First-principles data

Formula  Symmetry  Case  Method  Remark  Result
BaLa4  I4/mmm  (101) surface, 7.3 Å film  r2SCAN+SOC  doubtful: it includes the strain energy of another functional's geometry  surface energy 0.7 J/m2
Sc4CoNi2Rh  R-3m  -  DFT-r2SCAN  -  nearest neighbours (Sc–Co) 2.72 Å; nearest neighbours (Sc–Ni) 2.73 Å; nearest neighbours (Sc–Rh) 2.76 Å
AgAuTeSe3  P21/m  -  HSE06 + spin-orbit coupling  -  undoped Seebeck coefficient with scattering by density of states (300 K) -26 μV/K; undoped Seebeck coefficient with scattering by density of states (600 K) -32 μV/K; undoped Seebeck coefficient with scattering by density of states (900 K) -5 μV/K
K₂UPuS₆  P2₁/c, #14  -  r2SCAN+rVV10  -  volume 27 Å³/atom
GeVO4  Cmmm  double counting: following, bands: r2scan, kelvin: 600  r2SCAN+DMFT at 600 K, paramagnetic  -  paramagnet's largest lasting local moment along one axis by DMFT 0.97 μB; largest instantaneous local moment along one axis by DMFT 1.52 μB
MgZrCo  Cmcm, #63  at 9 GPa  DFT-PBEsol  -  volume 16 Å³/atom
MnCo₂As  I4̄, #82  -  DFT-r2SCAN  -  shear modulus 56 GPa; Young's modulus 149 GPa
MnSeI  Pmmn, #59  -  DFT-HSE06  -  theoretical gap of one spin 2.73 eV
Bi₂(SO₄)(TeO₃)₂  C2/c, #15  CB electrons  HSE06 + spin-orbit coupling  -  Seebeck coefficient at 900 K (doping 1e+18 per cm³) -768 μV/K; Seebeck coefficient at 900 K (doping 1e+19 per cm³) -570 μV/K; Seebeck coefficient at 900 K (doping 1e+20 per cm³) -371 μV/K; Seebeck coefficient at 900 K (doping 1e+21 per cm³) -172 μV/K
Fe(CO₃)(O₂)  P1, #1  -  r2SCAN+U+rVV10  without LO-TO splitting  highest zone-center phonon 1481 cm-1
Mg₂YPd₂  I4/mmm, #139  -  DFT-HSE06  -  formation energy -0.7 eV/atom
leiteite (zinc metaarsenite)  -  As-on-Zn antisite defect (AsZn)  r2SCAN+rVV10 with HSE06 band edges  further charges may be stable  transition level above valence band (+1/0) 3.01 eV; transition level below conduction band (+1/0) 1.83 eV; transition level above valence band (0/-1) 3.33 eV; transition level below conduction band (0/-1) 1.52 eV
MgZnIn  F-43m  -  DFT-r2SCAN  without LO-TO splitting  highest zone-center phonon 207 cm-1
IrCu₂Zn₈  Immm, #71  -  DFT-r2SCAN  -  colour CIELAB (L*) 82; colour CIELAB (a*) 4; colour CIELAB (b*) 4; colour CIELAB (C*) 6
Sr₂Mg₂Au  C2/c, #15  -  DFT-r2SCAN  -  mean Bader basin volume (Sr) 24.3 Å³; mean Bader basin volume (Mg) 25.6 Å³; mean Bader basin volume (Au) 54.2 Å³
In5GaSb6  C222  -  PET-MAD-S 1.6 (machine-learned potential)  -  elastic Debye temperature 202.7 K